Compound  Symmetry  System  Theory  Remark  Result
tetragonal InGaAs2(100) [zincblende (110)]/cubic TiPtSn(100) junction  -  -  r2SCAN+rVV10  -  work of separation 1.44 J/m²; shortest distance across 2.51 Å; interface dipole 0.37 eV
amorphous Al–Hf–Y–O–N (13.9 at.% Al, 13.9 at.% Hf, 13.1 at.% Y, 40.1 at.% O and 18.9 at.% N)  -  -  r2SCAN with HSE06's shift  a learned potential made the glass  calculated Tauc gap 3.883 eV; refractive index at 633 nm 2.124
SnGeTe3  Ima2  (010) surface, 12.6 Å film  LDA  -  work function 4.75 eV
Zr3Mn  Immm  -  r2SCAN  -  field gradient Vzz (Mn) 0.75 ×10²¹ V/m²; field gradient's asymmetry (Mn) 0.60; quadrupole coupling size (Mn) 6.02 MHz; highest NQR line (Mn) 1.70 MHz
Ti5TaIr2  P-4m2  -  SevenNet-l3i5 (machine-learned potential)  -  lowest optical phonon at the zone centre (negative if imaginary) 78.08 cm⁻¹
BaCaLa2Pt  P4/mmm  -  r2SCAN  -  mean Bader charge (Ba) 0.58 e; mean Bader charge (Ca) 1.21 e; mean Bader charge (La) 0.41 e; mean Bader charge (Pt) -2.62 e
alluaudite-type AgMn3(H2AsO4)(AsO4)2  -  -  HSE06  -  sizes of the largest moments within atomic spheres (Mn) 4.31 μB
Na2PbSiSe4  I-42m  -  HSE06  doubtful: two programs disagree under PBEsol  reflectance at 589 nm 22.41 %; extinction coefficient at 589 nm 0.001
Mg3NiPt2In3  P-62m  -  r2SCAN  -  bulk modulus 95 GPa
C12H12Cu2O4S4  P2_1/c  -  r2SCAN+rVV10  -  energy above hull 230 meV/atom; cohesive energy 4.71 eV/atom; density 2.02 g/cm³
BaGa4Al3  P4/mmm  -  r2SCAN  -  shear modulus 35.9 GPa; Young's modulus 89.4 GPa; Poisson ratio 0.25; density 4.78 g/cm³; hydrostatic bulk modulus 58.3 GPa; universal anisotropy index 0.77
NbMo3Ga2C2  P3m1  -  r2SCAN  metallic, and in good metals electrons carry most of the heat  bulk over shear modulus 1.96; longitudinal sound speed 6.31 km/s; transverse sound speed 3.48 km/s; mean sound speed 3.88 km/s; Debye temperature 484 K; minimum lattice thermal conductivity 1.3 W/(m K)
MgVSiO5  P1  -  r2SCAN+U  -  energy above hull 46 meV/atom; density 3.69 g/cm³
Pd3AgS  Pma2  -  r2SCAN  -  mean Bader charge (Pd) 0.08 e; mean Bader charge (Ag) 0.18 e; mean Bader charge (S) -0.41 e
Sc2Te  Pnma  -  r2SCAN  without LO-TO splitting  top optical phonon 246 cm-1
DyNiPtO4  Pnma  -  r2SCAN+U  -  volume 11.2 Å³/atom
MnO(OH)  Pnma  -  r2SCAN+U  -  elastic constant (C11) 142 GPa; elastic constant (C12) 54.2 GPa; elastic constant (C13) 45.8 GPa; elastic constant (C22) 333 GPa; elastic constant (C23) 48.8 GPa; elastic constant (C33) 152 GPa
Ba3NdIrO6  R-3c  -  HSE06  4f levels left out  calculated band gap 3.05 eV
R-3m PtCoO2(0001) on P-3m1 Pd3P2S8(0001)  -  -  r2SCAN+rVV10 with HSE06 band edges  this method failed a lab check: a barrier's change between two metals on one substrate  electron barrier 1.00 eV; hole barrier 1.52 eV
V4N3  I4/mmm  -  r2SCAN  -  largest spin moment within a sphere 0.80 μB; best other order less best altermagnet -33 meV per magnetic atom
HfCoNi4  F-43m  -  r2SCAN  -  largest atomic moment 1.84 μB; magnetisation 0.42 T; size of the spin polarisation at Fermi level 52 %; lead of parallel spins over the best other order 48 meV per magnetic atom
bcc K(100) deposited on tetragonal LiOH(001)  -  -  r2SCAN+rVV10 with HSE06 band edges  this method failed a lab check: a barrier's change between two metals on one substrate  electron barrier 0.949 eV; hole barrier 5.24 eV
NbTiN  P4/nmm  -  HSE12+SOC  -  calculated band gap 0.00 eV
C21H14O2Se  P1  -  r2SCAN+rVV10 shifted to the HSE06 gap  -  refractive index at 589 nm (at 39° from c) 1.74; refractive index at 589 nm (at 51° from c) 2.07; refractive index at 589 nm (at 42° from a) 2.17